compound & space group & system & theory & remark & result \\
\hline
amorphous La2O3 & - & P on La's site, mean over sites & r2SCAN meta-GGA & the same calculation in HSE06 failed its lab check; a learned potential made the glass & transition level ε(1+/2+) measured from the VBM 3.20 eV; transition level ε(0/1+) measured from the VBM 1.45 eV; transition level ε(1−/0) measured from the VBM 3.13 eV; transition level ε(0/2+) measured from the VBM 2.32 eV \\
Ca$_{2}$Y$_{2}$AgAuSe$_{2}$Te$_{4}$ & Amm2, no. 38 & - & HSE06 hybrid DFT & - & calculated lowest direct bandgap 1.580 eV; m$_{h}$* (harmonic average over directions) 0.411 m_e \\
ScGa$_{3}$S$_{6}$ & P3$_{1}$, no. 144 & - & r2SCAN meta-GGA & - & shear modulus 20 GPa; Young's modulus (Y) 50 GPa \\
La$_{4}$BiAsTe$_{2}$ & P2/m, no. 10 & - & r2SCAN+rVV10 & - & C46 22.3 GPa \\
SrBe$_{3}$O$_{4}$ & P$\bar{6}$2c, no. 190 & C-on-O substitution, Wyckoff position 2d (2/3, 1/3, 0.25) & HSE06 hybrid DFT & further charges may be stable & transition level ε(3+/4+) measured from the VBM 1.03 eV; transition level ε(3+/4+) measured down from the CBM 4.69 eV; transition level ε(2+/3+) measured from the VBM 1.64 eV; transition level ε(2+/3+) measured down from the CBM 4.08 eV; transition level ε(1+/2+) measured from the VBM 1.98 eV; transition level ε(1+/2+) measured down from the CBM 3.75 eV \\
ScVO$_{4}$ & Cmcm, no. 63 & N-on-O substitution, 8g position, fractional coordinates 0.24, 0.98, 0.25, growth environment where the defect forms most readily & r2SCAN with HSE06 band edges & - & E$_{form}$ (E$_{F}$ at midgap) 3.68 eV \\
K3Al(PO4)2 & C2/m & - & r2SCAN meta-GGA & - & m*$_{h}$ (18° off [10$\bar{1}$]) 1.3 m_e; effective hole mass parallel to b 1.7 m_e \\
Cs$_{2}$Pd$_{2}$RhS$_{4}$ & Fmmm, no. 69 & - & r2SCAN+rVV10 & - & ΔH$_{f}$ -0.85 eV/atom \\
K$_{4}$CrNp$_{3}$S$_{8}$ & R$\bar{3}$m, no. 166 & - & r2SCAN+rVV10 & - & convex hull distance ΔE$_{hull}$ 50 meV per atom; cohesive energy 4.65 eV/atom; density ρ 4.82 g/cm3; formation enthalpy with spin-orbit coupling -1.697 eV/atom \\
FeTi5(PO4)6 & P1 & - & r2SCAN+U & - & maximum integrated spin magnetization within an atomic sphere 3.45 Bohr magnetons \\
CsGe3TaO9 & P-6c2 & - & r2SCAN meta-GGA & - & principal EFG component V$_{zz}$ at the Cs site 8.82 ×10²¹ V/m²; Cs quadrupolar asymmetry parameter η$_{Q}$ 0.00; size of the Cs NMR quadrupolar coupling C$_{Q}$ 0.732 MHz; highest-frequency Cs NQR line 0.157 MHz; principal EFG component V$_{zz}$ at the Ge site 5.51 ×10²¹ V/m²; Ge quadrupolar asymmetry parameter η$_{Q}$ 0.24 \\
ScSiSe$_{3}$ & R$\bar{3}$, no. 148 & - & r2SCAN and r2SCAN+rVV10 & - & ε$_{∞}$ 7.21; ionic part of the relative permittivity 4.44; optical index n 2.69; birefringence δ 0.574; normal-incidence reflectivity from ε$_{∞}$ 0.209; high-frequency polarizability α$_{∞}$ 19.6 Å³ per formula unit \\
LBO (LiB$_{3}$O$_{5}$) & Pna2$_{1}$, no. 33 & T/K = 600 & r2SCAN meta-GGA & - & median mean free path Λ of thermal energy carriers 9.9 nm; median v$_{g}$ of heat-carrying phonons 3.6 km/s; median phonon lifetime (heat-carrying modes) 2.4 ps \\
LaPt$_{4}$Ag & F$\bar{4}$3m, no. 216 & - & r2SCAN meta-GGA & - & shear modulus 66 GPa; Young's modulus (Y) 175 GPa \\
K$_{2}$ScInO$_{4}$ & P2/m, no. 10 & N-on-O substitution (next to 2 In and 1 Sc), substitution level 1/16 & r2SCAN meta-GGA & - & total magnetic moment per cell 1 Bohr magnetons; maximum local spin moment 0.729 Bohr magnetons \\
NH$_{4}$NaMnP$_{2}$O$_{7}$·3H$_{2}$O & Cc, no. 9 & - & r2SCAN+U & - & bulk modulus K 47 GPa \\
Ca$_{2}$TiSnSi$_{2}$O$_{10}$ & P$\bar{1}$, no. 2 & Ca vacancy, Δμ at the growth limit of lowest defect ΔH$_{f}$ & r2SCAN with HSE06 band edges & - & energy of formation for net charge +1 with the electron chemical potential at the VBM 3.38 eV; energy of formation for net charge -1 with the electron chemical potential at the VBM 5.09 eV; energy of formation for net charge -2 with the electron chemical potential at the VBM 6.92 eV \\
Sc$_{6}$Se$_{2}$S$_{3}$ & C2/m, no. 12 & - & r2SCAN meta-GGA & - & principal EFG component V$_{zz}$ at the Se site 0.22 ×10²¹ V/m²; Se quadrupolar asymmetry parameter η$_{Q}$ 0.76 \\
Ag2HgSiSTe3 & Cm & - & rev-vdW-DF2 & - & ΔH$_{f}$ -0.12 eV/atom \\
PbSiN2 & I-42d & - & HSE06 hybrid DFT & without LO-TO splitting & highest-frequency Γ mode without LO–TO splitting 983 cm-1 \\
GaO & P4$_{1}$2$_{1}$2, no. 92 & - & HSE06 hybrid DFT & - & ε$_{∞}$ 3.57; optical index n 1.89; birefringence δ 0.114; normal-incidence reflectivity from ε$_{∞}$ 0.095; high-frequency polarizability α$_{∞}$ 3.53 Å³ per formula unit \\
CoSb$_{2}$O$_{3}$I$_{2}$ & P$\bar{1}$, no. 2 & - & HSE06 hybrid DFT & - & calculated monolayer energy gap 3.18 eV \\
CeMo$_{2}$SbO$_{9}$ & C2/c, no. 15 & - & r2SCAN+U & - & shear modulus 22.0 GPa; Young's modulus (Y) 56.7 GPa; transverse contraction ratio 0.29; density ρ 4.54 g/cm3; hydrostatic bulk modulus 42.6 GPa; universal elastic anisotropy index 0.55 \\
Li$_{2}$SrO$_{2}$ & P$\bar{3}$m1, no. 164 & - & MACE-MPA-0 (machine-learned potential) & - & lowest optical-branch frequency at the BZ center (negative for an imaginary mode) 170.0 cm-1 \\